Ga2Fe2As2O9 (Pbam, no. 55) by r2SCAN+U => magnetic moment 0.00 μB per formula unit